r²SCAN with HSE06's shift run on amorphous Ge7Si10Se83 (remark: a learned potential made the glass) finished: refractive index at 1550 nm = 2.376